Crystal	Symmetry	Functional	Result
Co₃RhIr₂	P2₁/m	r2SCAN	energy above the convex hull 50 meV/atom; E_coh 5.61 eV per atom; total DOS at the Fermi energy 0.95 per eV per atom; bare electronic specific heat coefficient γ 13.44 mJ/(mol K²); density 14.32 g/cm³; E_form (SOC) 0.030 eV per atom
Fe3RhAs8	P2/m	r2SCAN	energy above the convex hull 18 meV/atom; E_coh 3.76 eV per atom; total DOS at the Fermi energy 0.21 per eV per atom; bare electronic specific heat coefficient γ 6.0 mJ/(mol K²); density 7.62 g/cm³
Cd₂Sn₂SbAs₃	C2	r2SCAN+rVV10	energy above the convex hull 11 meV/atom; E_coh 2.83 eV per atom; total DOS at the Fermi energy 0.002 per eV per atom; bare electronic specific heat coefficient γ 0.040 mJ/(mol K²); density 5.69 g/cm³; E_form (SOC) -0.137 eV per atom
Ca₂MgRh₄P₃	P4̄m2	r2SCAN	energy above the convex hull 52 meV/atom; E_coh 4.75 eV per atom; total DOS at the Fermi energy 0.36 per eV per atom; bare electronic specific heat coefficient γ 8.6 mJ/(mol K²); density 6.16 g/cm³
La₃Cu₂Ag	P3̄m1	r2SCAN	energy above the convex hull 48 meV/atom; E_coh 3.89 eV per atom; total DOS at the Fermi energy 0.75 per eV per atom; bare electronic specific heat coefficient γ 10.56 mJ/(mol K²); density 7.07 g/cm³
Ra4Au	Pm-3m	r2SCAN	energy above the convex hull 0.0 meV/atom; E_coh 2.18 eV per atom; total DOS at the Fermi energy 0.47 per eV per atom; bare electronic specific heat coefficient γ 5.60 mJ/(mol K²); density 5.91 g/cm³; E_form (SOC) -0.319 eV per atom
Ca₂Ag₃Ge₂	C2/m	r2SCAN	energy above the convex hull 106 meV/atom; E_coh 3.28 eV per atom; total DOS at the Fermi energy 0.27 per eV per atom; bare electronic specific heat coefficient γ 4.41 mJ/(mol K²); density 6.15 g/cm³
La5Cu2Ga5	C2/m	r2SCAN	energy above the convex hull 78 meV/atom; E_coh 3.99 eV per atom; total DOS at the Fermi energy 0.77 per eV per atom; bare electronic specific heat coefficient γ 21.7 mJ/(mol K²); density 6.46 g/cm³
HfVCo	Amm2	r2SCAN	energy above the convex hull 70 meV/atom; E_coh 5.46 eV per atom; total DOS at the Fermi energy 0.71 per eV per atom; bare electronic specific heat coefficient γ 5.04 mJ/(mol K²); density 10.91 g/cm³; E_form (SOC) -0.210 eV per atom
La₂MnAgN	P4/mmm	r2SCAN	energy above the convex hull 3 meV/atom; E_coh 4.47 eV per atom; total DOS at the Fermi energy 0.75 per eV per atom; bare electronic specific heat coefficient γ 8.85 mJ/(mol K²); density 6.99 g/cm³
Zr₄Ga₃	P6/mmm	r2SCAN	energy above the convex hull 62 meV/atom; E_coh 5.06 eV per atom; total DOS at the Fermi energy 0.35 per eV per atom; bare electronic specific heat coefficient γ 5.81 mJ/(mol K²); density 7.12 g/cm³
CaCu₄Ga	P6̄m2	r2SCAN	energy above the convex hull 0.0 meV/atom; E_coh 3.63 eV per atom; total DOS at the Fermi energy 0.34 per eV per atom; bare electronic specific heat coefficient γ 4.86 mJ/(mol K²); density 6.58 g/cm³
BaPtSn₂Si	I4mm	r2SCAN	energy above the convex hull 48 meV/atom; E_coh 4.46 eV per atom; total DOS at the Fermi energy 0.30 per eV per atom; bare electronic specific heat coefficient γ 3.55 mJ/(mol K²); density 8.13 g/cm³; E_form (SOC) -0.672 eV per atom